DFT results

## SnWS3Se (space group P3m1)
PBE+D3(BJ) results
unit-cell volume: 120.6 Å³
number of formula units Z: 1

## YZnAsO (space group P4/nmm)
MACE-MPA-0 (machine-learned potential) results
unit-cell volume: 139.0 Å³
number of atoms in the cell: 8

## Au3Ag4Cu2In3 (space group P3m1)
HSE06 results
unit-cell volume (12 atoms): 218.6 Å³

## La2Mg4FeRh (space group Amm2)
r²SCAN results
unit-cell volume (16 atoms): 374.4 Å³
volume per atom: 23.40 Å³